1. Ba₃GaSb₂O₉ in P3̄m1, trigonal: r2SCAN barium 5d density of states at the Fermi energy per eV per barium atom 0.001, gallium 4s density of states at the Fermi energy per eV per gallium atom 0.032, gallium 4p density of states at the Fermi energy per eV per gallium atom 0.022, antimony 5s density of states at the Fermi energy per eV per antimony atom 0.13, antimony 5p density of states at the Fermi energy per eV per antimony atom 0.025, oxygen 2p density of states at the Fermi energy per eV per oxygen atom 0.032
2. KMoO2(PO4) in Fddd: r2SCAN per-atom electron population of the occupied K(3p) states 6.0, occupied K 3p band centre relative to the VBM -11.06 eV, per-atom electron population of the occupied Mo(4d) states 3.4, occupied Mo 4d band centre relative to the VBM -4.00 eV, per-atom electron population of the occupied P(3p) states 1.0, occupied P 3p band centre relative to the VBM -5.01 eV
3. Ca₂MgO₃ in P3̄m1, trigonal: r2SCAN minimum magnesium–oxygen bond distance d_min 2.22 Å, minimum calcium–oxygen bond distance d_min 2.35 Å
4. Li₂PbSnS₂Se₂ in P2, monoclinic, -0.75% biaxial strain in the (001) plane: HSE06 calculated E_gap 2.62 eV
5. CsFe2Se3 in Cmcm, at 300 K: r2SCAN+rVV10 a-axis κph within one 100 nm crystallite 0.59 W m-1 K-1, intragrain lattice thermal conductivity along b for a grain size of 100 nm 0.40 W m-1 K-1, single-grain lattice thermal conductivity κl (c axis, 100 nm grain) 2.4 W m-1 K-1
6. Ru on GaAs(110): r2SCAN with HSE06 band edges (remark: this method failed a lab check: a barrier's change between two contacts on one III–V crystal; this method failed a lab check: a barrier's change between two nitrides or other such compounds on Si or Ge) ΦBn 0.336 eV, ΦBp 0.890 eV; vs experiment: Ru on GaAs: Schottky barrier for electrons 0.9 eV (n-type, electron beam evaporated metal, I-V)
7. Cu₃InO₆ in C2/m, monoclinic: MS-B86bl DOS within ~0.4 eV of EF 0.248 states/eV per atom, spin polarization ratio near the Fermi energy -12.49 %, largest local spin magnetic moment μ_spin 0.888 μ_B
8. MgCoH3 in Pm-3m: r2SCAN calculated minimum direct energy gap 1.89 eV
9. SnSe₂ in R3̄m, rhombohedral, neutral Sn vacancy (V(Sn)), Sn-rich: r2SCAN+rVV10 (remark: ends as Se on Sn's site beside a vacancy of Se) ΔM_net 0.0 μ_B
10. Sc₃Pt₂Ga in P4/mmm, tetragonal: r2SCAN calculated E_gap 0.00 eV
11. Ag₃SbS₂TeSe in P1, triclinic: HSE06 calculated E_gap 0.85 eV
12. RbHI3 in C2/m: r2SCAN+rVV10 energy above the ground-state hull 82 meV per atom, cohesive energy 2.15 eV per atom, density ρ 3.65 g/cm^3, formation energy with SOC -0.632 eV per atom